Simulation summary

Formula & Space group & Method & E_f [eV per atom] \\
\hline
Sr24W7PO48 & P-1 & r2SCANh & -2.94 \\
Rh4CoAl5 & P4/mmm & r2SCAN+rVV10 & -1.03 \\